{"formula": "lead titanium tin oxide (Pb5Ti6SnO18)", "sg": "P4mm, tetragonal", "xc": "HSE", "volume per atom [Å3/atom]": 13.6}
{"formula": "magnesium cobalt chloride (Mg2CoCl6)", "sg": "P-31m, trigonal", "xc": "r2SCAN+U+rVV10", "volume per atom [Å3/atom]": 21.7}
{"formula": "InGaZnO4", "sg": "P2/m", "case": "interstitial O next to interstitial O, an ordered alloy", "xc": "PBE0", "remark": "O_i–O_i(-4) may not be converged; at or just beyond a band edge in HSE06", "trap level E_t − E_v (2−/4−) [eV]": 3.39}
{"formula": "BeGeN2", "sg": "Pna2_1, orthorhombic", "case": "p-type transport", "xc": "r2SCAN+SOC", "maximum S²σ/τ at 300 K [×10¹⁰ W/(m K² s)]": 13, "maximum S²σ/τ at 600 K [×10¹⁰ W/(m K² s)]": 38, "maximum S²σ/τ at 900 K [×10¹⁰ W/(m K² s)]": 65}
{"formula": "Na2Cd3(P2O7)2", "sg": "P-1", "xc": "r²SCAN", "elastic tensor component C11 [GPa]": 144, "elastic tensor component C12 [GPa]": 52.7, "elastic tensor component C13 [GPa]": 58.2, "elastic tensor component C22 [GPa]": 89.6, "elastic tensor component C23 [GPa]": 66.2, "elastic tensor component C33 [GPa]": 129}
{"formula": "marcasite-type OsP2", "case": "T = 300 K", "xc": "r²SCAN", "phonon thermal conductivity [W/(m K)]": 39, "lattice thermal conductivity without isotope scattering [W/(m K)]": 40, "κ_L at 100 nm grain size [W/(m K)]": 17, "thermal diffusivity of the lattice [mm²/s]": 17, "constant-volume volumetric heat capacity ρc_v [MJ/(m³ K)]": 2.32, "heat-capacity-weighted mean anharmonic linewidth relative to frequency (%)": 0.51}
{"formula": "manganese iron silicide (MnFeSi3)", "sg": "P-4c2, tetragonal", "case": "double counting: fixed, bands: r2scan, kelvin: 600", "xc": "r2SCAN+DMFT at 600 K with a fixed double counting, paramagnetic, with an assumed rate for phonons", "electrical resistivity at 600 K from dynamical mean-field theory [μΩ cm]": 360, "thermoelectric power calculated within DMFT at 600 K [uV/K]": 39}
{"formula": "cubic Cu3As", "xc": "r²SCAN", "DOS at the Fermi level [per eV per atom]": 0.20}
{"formula": "Sc2Ni2Si", "sg": "Immm", "xc": "r²SCAN", "mean Bader charge on scandium atoms [e]": 1.53, "mean Bader charge on nickel atoms [e]": -1.15, "mean Bader charge on silicon atoms [e]": -0.77}
{"formula": "rutile-type WO2", "lab value": "WO2 (P21/c): formation enthalpy -563 kJ/mol (298 K)", "xc": "DFT-LDA", "remark": "doubtful: it includes the strain energy of another functional's geometry", "E_f [eV atom⁻¹]": -2.29}
{"formula": "C10H16O4", "sg": "P21", "xc": "r2SCAN+rVV10 shifted to the HSE06 gap", "refractive index at 589 nm at 44° to the c axis": 1.57, "refractive index at 589 nm for light polarized at 21° to a": 1.61, "refractive index n_b at 589 nm": 1.62}
{"formula": "alpha-NaFeO2-type SrHfN2(10-14)", "sg": "R-3m, rhombohedral", "case": "N-terminated, with SrHf beneath, from the bulk band edges", "xc": "r²SCAN", "surface electron affinity (EA) [eV]": 2.29}
{"formula": "Ag2InGaO4", "sg": "P-3m1", "xc": "Boltzmann equation in r2SCAN", "max/min LTC anisotropy at 300 K (DFT-r2SCAN + BTE)": 1.56, "smallest principal value of the lattice thermal conductivity tensor at 300 K from the Boltzmann transport equation with r²SCAN [W/(m K)]": 11.34, "average frequency-normalised phonon broadening at 300 K at the r2SCAN level [%]": 2.4, "lattice thermal conductivity (κ_xx + κ_yy + κ_zz)/3 at 300 K (r2SCAN, BTE) [W/(m K)]": 13.45}
{"formula": "europium indium iodide (EuInI3)", "sg": "Cmcm, orthorhombic", "xc": "r2SCAN+rVV10", "a-axis hole mass m_h,a [m_e]": 18, "c-axis hole effective mass [m_e]": 32}
{"formula": "calcium iron oxide (Ca4Fe9O17)", "sg": "C2, monoclinic", "case": "(100)-oriented surface, FeO-terminated, with 2 O, FeO and CaO beneath", "xc": "r²SCAN", "work function φ [eV]": 4.55}
{"formula": "potassium platinum selenide (KPt2Se3)", "sg": "R-3m, rhombohedral", "case": "T = 300 K", "xc": "r2SCAN+rVV10", "phonon thermal conductivity [W/(m K)]": 3.6, "lattice thermal conductivity without isotope scattering [W/(m K)]": 3.7, "κ_L at 100 nm grain size [W/(m K)]": 2.1, "thermal diffusivity of the lattice [mm²/s]": 2.3, "constant-volume volumetric heat capacity ρc_v [MJ/(m³ K)]": 1.59, "heat-capacity-weighted mean anharmonic linewidth relative to frequency (%)": 1.1}
{"formula": "amorphous Al55Ti30Y15 oxide", "xc": "r2SCAN+rVV10", "remark": "a learned potential made the glass", "harmonic lattice specific heat C_V at 500 K [J/(g K)]": 0.823, "harmonic lattice specific heat C_V at 600 K [J/(g K)]": 0.860}
{"formula": "zinc tin selenide (ZnSn2Se3)", "sg": "I4/mmm, tetragonal", "case": "cell parameters taken from CdSn2Se3", "xc": "GGA-PBEsol", "reflectance R at λ = 589 nm [%]": 53.90, "refractive index at 589 nm": 4.519, "k at 589 nm": 2.958, "refractive index at 193 nm": 1.370, "k at 193 nm": 1.906}
{"formula": "Hf3TiRh2", "sg": "P4mm", "case": "-1.5% biaxial strain in the (001) plane", "xc": "GGA-PBEsol", "lowest zone-center optical phonon frequency (negative if imaginary) [cm-1]": 68.29}
{"formula": "barium strontium antimonide (BaSr2Sb2)", "sg": "P-3m1, trigonal", "xc": "r2SCAN+rVV10", "electric field gradient (EFG) V_zz at barium nuclei [×10²¹ V/m²]": 2.06, "asymmetry parameter η of the Ba EFG tensor": 0.00, "unsigned quadrupole coupling constant (QCC) of Ba [MHz]": 11.8, "maximum barium nuclear quadrupole resonance (NQR) frequency [MHz]": 5.88, "electric field gradient (EFG) V_zz at strontium nuclei [×10²¹ V/m²]": 2.35, "asymmetry parameter η of the Sr EFG tensor": 0.00}
{"formula": "rock salt RbI", "lab value": "refractive index 1.647 (single crystal, at 589 nm, 298 K)", "xc": "DFT-LDA", "remark": "of the electrons alone, at long wavelengths", "refractive index (RI)": 1.74, "optical birefringence": 0.000}
{"formula": "O1-NiO2", "sg": "P-3m1", "xc": "r2SCAN+U+rVV10", "bulk modulus K [GPa]": 85}
{"formula": "Na2SiO2(OH)2·4H2O", "sg": "P-1, triclinic", "case": "O vacancy defect (Vac_{O}), Wyckoff 2i, at 0.38 0.15 0.16 in direct coordinates", "xc": "r2SCAN+rVV10 with HSE06 band edges", "remark": "further charges may be stable", "trap level E_t − E_v (2+/0) [eV]": 2.15, "trap depth E_c − E_t (2+/0) [eV]": 4.25}
{"formula": "lanthanum nickel rhodium silicide (La2Ni4RhSi3)", "sg": "P-4m2, tetragonal", "xc": "r²SCAN", "imaginary dielectric function ε_2 (interband only) at 0.5 eV": 75, "imaginary dielectric function ε_2 (interband only) at 0.75 eV": 35, "imaginary dielectric function ε_2 (interband only) at 1 eV": 26, "imaginary dielectric function ε_2 (interband only) at 1.25 eV": 21, "imaginary dielectric function ε_2 (interband only) at 1.5 eV": 22, "imaginary dielectric function ε_2 (interband only) at 2 eV": 15}
{"formula": "RbV(HPO3)2", "sg": "Cmc21", "xc": "r2SCAN+U", "ΔE_hull [meV per atom]": 0.0, "crystallographic density D_x [g/cc]": 3.11}
{"formula": "Cs2TiCl4Br2", "sg": "C2/m, monoclinic", "xc": "r²SCAN", "average distance from the Ti site to its 6 nearest neighbors [Å]": 2.411}
{"formula": "(ClO2)BF4", "sg": "Cc, monoclinic", "xc": "r2SCAN+rVV10", "mean Bader charge on boron atoms [e]": 2.52, "mean Bader charge on chlorine atoms [e]": 2.46, "mean Bader charge on oxygen atoms [e]": -0.85, "mean Bader charge on fluorine atoms [e]": -0.82}
{"formula": "Ni(ClO4)2", "sg": "R-3", "xc": "r2SCAN+rVV10", "depth of the opposite-spin VBM below the overall VBM [eV]": 0.12, "conduction band edge splitting ΔE_c between spin channels [eV]": 2.62}
{"formula": "Re4As6Se3", "sg": "R3m, rhombohedral", "xc": "r2SCAN+rVV10", "net magnetization [μ_B/atom]": 0.00}
{"formula": "barium lanthanum indium oxide (Ba3LaInO6)", "sg": "R-3c, rhombohedral", "xc": "r²SCAN", "electric field gradient (EFG) V_zz at oxygen nuclei [×10²¹ V/m²]": 3.89, "asymmetry parameter η of the O EFG tensor": 0.44, "unsigned quadrupole coupling constant (QCC) of O [MHz]": 2.41, "maximum oxygen nuclear quadrupole resonance (NQR) frequency [MHz]": 0.698}
{"formula": "LiPbAuS2", "sg": "P2/c", "xc": "r²SCAN", "conduction-band effective mass [m_e]": 0.33}
{"formula": "Fm-3m ZrN(100) on Fm-3m HfC(100)", "xc": "r2SCAN+rVV10", "work of separation [J/m^2]": 4.28, "minimum atom–atom distance between film and substrate [Å]": 2.25, "contact potential difference [eV]": -1.95}